DFT results

Within r2SCAN, Fe7 Ni3 (P4/mmm) is found to have a magnetization M of 2.14 μ_B/atom. Measurements on Fe0.7Ni0.3 (alloy, fcc, Fm-3m) find a saturation moment per atom of 1.16 μB (powder, 5 K, 5 μm single-crystal particles, magnetization curve extrapolation).
Within r2SCAN+rVV10 with HSE06 band edges, GaO2H (100) (Pnma) on top of YPtSb (100) (F-43m) is found to have a valence band step from the substrate to the film of -4.87 eV and a conduction band step from the substrate to the film of 0.01 eV.